DFT results

Compound & Space group & System & Theory & Remark & Result \\
\hline
gadolinium copper oxide Gd3CuO6 & P-1, no. 2 & neutral V_O defect, Wyckoff 2i, x = 0.49, y = 0.74, z = 0.98, oxygen-rich growth & r2SCAN & - & unrelaxed defect formation energy 4.88 eV; change in net magnetic moment 2 μB \\
NiPd4Cu4 intermetallic & I4/mmm, no. 139 & - & r2SCAN & metallic, and in good metals electrons carry most of the heat & Pugh's ratio B/G 2.90; longitudinal sound velocity v_L 4.91 km/s; speed of sound (transverse waves) 2.39 km/s; average sound speed v_avg 2.68 km/s; characteristic Debye temperature Θ 340 K; theoretical minimum κ_L 0.97 W m⁻¹ K⁻¹ \\
Ba2PdPtBi4 intermetallic & Amm2, no. 38 & - & r2SCAN+rVV10 & - & Ba 5d contribution to N(E_F) in states per eV per Ba atom 0.26; Pd 4d contribution to N(E_F) in states per eV per Pd atom 0.18; Pt 5d contribution to N(E_F) in states per eV per Pt atom 0.23; Bi 6s contribution to N(E_F) in states per eV per Bi atom 0.027; Bi 6p contribution to N(E_F) in states per eV per Bi atom 0.36 \\
In2AlAs3 & P3m1 & - & LDA & - & volume per atom 26 Å3/atom \\